LaNiPdSnAs (P4/nmm) by DFT (r2SCAN) -> imaginary part of the interband dielectric function at 0.5 eV 43, imaginary part of the interband dielectric function at 0.75 eV 49, imaginary part of the interband dielectric function at 1 eV 39, imaginary part of the interband dielectric function at 1.25 eV 27, imaginary part of the interband dielectric function at 1.5 eV 19, imaginary part of the interband dielectric function at 2 eV 14
Ba2Pt3AuGa4 (P-4m2) by DFT (r2SCAN) -> imaginary part of the interband dielectric function at 3 eV 7.5, imaginary part of the interband dielectric function at 5 eV 5.4